Simulation summary

| formula | space group | system | method | result |
|---|---|---|---|---|
| Rb6CaTe4 | P63mc | - | r2SCAN+rVV10 | hull distance 0.0 meV per atom; energy of cohesion 2.90 eV per atom; mass density 3.49 g/cm3; formation energy with SOC -1.331 eV per atom |
| LaAg5Ga2 | Immm | - | r²SCAN | 400–700 nm absorption cross section per volume of a sphere in water in the small-particle limit 29 μm²/μm³; 700–1350 nm absorption cross section per volume of a sphere in water in the small-particle limit 4.0 μm²/μm³ |
| WMoMn2P4 | P-6m2 | - | r²SCAN | density of states at the Fermi level with spin-orbit coupling 0.43 per eV per atom |
| (100) RbOs2O6 β-pyrochlore surface | - | outermost layer O, subsurface 2 Os | r²SCAN | work function Φ 4.83 eV |
| MnCuSb2 | Amm2 | - | r²SCAN | average Bader volume of Mn 12.9 Å³; average Bader volume of Cu 14.3 Å³; average Bader volume of Sb 25.3 Å³ |
| TaNiPt | Amm2 | 1/1 superlattice | EAM (force field) | Debye characteristic temperature from elastic data 206.4 K |
| (111) sulvanite-type copper tantalum telluride surface | - | outermost layer 3 Cu, subsurface 3 Te, from the bulk band edges | r2SCAN+rVV10 | valence band maximum below the vacuum level 5.58 eV |
| Bi2In2Te5 | P-3m1 | - | vdW-DF-cx | magnetic moment 0.00 μB/atom |
| K3Y2AcO6 | C2/m | - | r²SCAN | valence-band separation E_v1 − E_v2 0.07 eV |
| TbAgTe2 | P-421m | - | r²SCAN | ΔH_f -1.10 eV per atom |
| NiRhCu2 | P4mm | - | r²SCAN | bulk resistivity times mean free path along the axis where the product is largest 12.5 ×10⁻¹⁶ Ω m²; current spin polarisation P 57 % |
| RuAg2O2F4 | C2/m | (010) plane strained biaxially by -1% | r²SCAN | E_strain 0.504 meV per atom; mean in-plane stress σ_∥ (positive = tensile) -0.223 GPa |